Crystal & Symmetry & Theory & Result \\
\hline
tetragonal Al3 Ir1 Ni1 Pt1 & P4mm & MACE-MPA-0 (machine-learned potential) & unit cell volume (6 atoms) 80.40 Å³ \\
monoclinic Cd1 Te3 Zn2 & Cc & r²SCAN & cell volume V 735.2 Å³; number of atoms in the cell 24 \\
tetragonal Be4 S1 Se3 & I4mm & rVV10 & cell volume V (16 atoms) 291.2 Å³ \\
rhombohedral In1 S1 Te1 Y1 & R3m & GGA-PBEsol & unit cell volume (hexagonal axes) 343.1 Å³; number of formula units Z 3; volume per atom 28.59 Å³ \\
hexagonal Ge1 Mn3 & P63/mmc & vdW-DF2 & volume of the conventional unit cell (Z = 2) 102.7 Å³ \\
cubic Se2 Sn1 & Pa-3 & HISS & unit cell volume 356.0 Å³; number of atoms in the cell 12 \\
Hf4Fe7Si6 & Im-3m & r²SCAN & volume of the conventional unit cell 460.4 Å³; number of formula units Z 2 \\
tetragonal Ba1 Ca2 Cs1 Sb1 Sn1 & P4/nmm & r²SCAN+rVV10 & cell volume V 484.6 Å³; number of formula units Z 2; volume per atom 40.38 Å³ \\
rhombohedral Ce1 In2 O6 Pb1 & R32 & SevenNet-0 (machine-learned potential) & unit cell volume (hexagonal axes) 431.6 Å³; number of atoms in the cell 30 \\
tetragonal As2 Ca1 Ru2 & I4/mmm & GGA-PBEsol & conventional cell volume 177.4 Å³; number of atoms in the cell 10 \\
monoclinic Al2 In1 O6 Sc1 & Cm & SCAN & conventional cell volume (Z = 2) 220.7 Å³ \\
Li8FeCo7Ge8 & P-4m2 & r²SCAN & volume of the conventional unit cell (Z = 1) 350.9 Å³; volume per atom 14.62 Å³ \\